| Formula | Symmetry | Functional | Remark | Result |
|---|---|---|---|---|
| NbFeB | P-62m, hexagonal | LDA | doubtful | net moment per formula unit 0.00 μB |
| Er2AlS | Cmcm, orthorhombic | HSE06 | 4f moments left out | net magnetic moment per formula unit 0.00 μB |